Crystal & Space group & Functional & Reuss bulk modulus KR at 300 K (r2SCAN) [GPa] \\
\hline
ReN2 & P21/c & r²SCAN, Reuss's bound at 300 K & 392.7 \\